Simulation summary

Within harmonic phonons (r2SCAN, with PBEsol+U's Born charges), LiTl2CrF6 (R-3m) is found to have a ⟨F⟩_Li (r²SCAN) of 37 N/m and a square root of the one-axis MSD of lithium atoms at 298 K calculated with the r²SCAN functional of 0.149 Å.